## P4/nmm SnO(001)/Fd3̄m MgSc₂S₄(100) junction
r2SCAN+rVV10 results
interface separation energy: 0.19 J/m²
shortest interfacial contact distance: 2.95 Å
interfacial dipole energy: -1.06 eV

## I41/a CaMoO4(001) on Fd-3m Gd2Ti2O7(100)
r2SCAN+rVV10 results
interface separation energy: 1.26 J/m²
shortest interfacial contact distance: 2.19 Å
interfacial dipole energy: 0.0462 eV

## I4/mmm MoSi₂(001)/Pmn2₁ Te₂SO₇(010) junction
r2SCAN+rVV10 results
remark: this method failed a lab check: work of separation
interface separation energy: 0.21 J/m²

## Im-3m Na(110) on Pnma MoGe2(100)
r2SCAN+rVV10 results
interface separation energy: 1.47 J/m²
shortest interfacial contact distance: 2.88 Å
work function difference (Na minus MoGe₂): -1.98 eV

## Fm3̄m TiN(100)/P4/mmm TiAl(110) junction
r2SCAN+rVV10 results
interface separation energy: 2.00 J/m²
shortest interfacial contact distance: 2.09 Å
work function difference (TiN minus TiAl): -1.38 eV

## P63/mmc Hf2S(0001) on Pm-3m ZrIr3(111)
r2SCAN+rVV10 results
interface separation energy: 5.61 J/m²
shortest interfacial contact distance: 2.68 Å
work function difference (Hf₂S minus ZrIr₃): -0.12 eV

## WO₂(100) with an Au(001) overlayer
r2SCAN+rVV10 results
work of interfacial separation per unit area: 1.36 J/m²
interfacial work of adhesion (bounded above by 2γ of the metal): 1.36 J/m²
contact angle (CA): 91 °
interface spacing: 2.12 Å

## Fm3̄m PbS(100)/Pm3̄m Ca₃PN(100) junction
r2SCAN+rVV10 results
interface separation energy: 0.985 J/m²
shortest interfacial contact distance: 2.16 Å

## P3̄m1 Hf₂N₂S(0001)/P3̄m1 CaZn₂P₂(0001) junction
r2SCAN+rVV10 results
interface separation energy: 0.60 J/m²
shortest interfacial contact distance: 2.39 Å
interfacial dipole energy: 0.34 eV

## W(110) on NaTaO3(120) (orthorhombic perovskite structure)
r2SCAN+rVV10 results
remark: this method failed a lab check: a work of adhesion's change between two substrates
work of interfacial separation per unit area: 1.64 J/m²
interfacial work of adhesion (bounded above by 2γ of the metal): 1.64 J/m²
contact angle (CA): 125 °

## I-42d ZnSiAs2(110) on Fd-3m Si(110)
r2SCAN+rVV10 results
interface separation work (W_sep): 2.57 J/m²
shortest interfacial contact distance: 2.33 Å
dipole at the interface: -0.30 eV

## P41212 Ti5Si4(100) on P63/mmc InGaO3(10-10)
r2SCAN+rVV10 results
remark: this method failed a lab check: work of separation
interface separation energy: 2.59 J/m²

## CaF₂(110) with a Pt(111) overlayer
r2SCAN+rVV10 results
remark: this method failed a lab check: a work of adhesion's change between two substrates
work of interfacial separation per unit area: 0.58 J/m²
interfacial work of adhesion (bounded above by 2γ of the metal): 0.58 J/m²
contact angle (CA): 136 °

## P2₁2₁2₁ BaSiO₃(001)/I4̄2d AgGaSe₂(101) junction
r2SCAN+rVV10 results
interface separation energy: 0.526 J/m²
shortest interfacial contact distance: 2.24 Å
interfacial dipole energy: -1.78 eV

## Cmcm FeAl₆(001)/Fm3̄m Cu(111) junction, lattice match 4
r2SCAN+rVV10 results
interface separation energy: 3.00 J/m²
shortest interfacial contact distance: 2.31 Å
work function difference (FeAl₆ minus Cu): -0.352 eV

## R-3m CuGaO2(01-12) on F-43m GaAs(110)
r2SCAN+rVV10 results
interface separation energy: 0.469 J/m²
shortest interfacial contact distance: 2.10 Å
interfacial dipole energy: -0.165 eV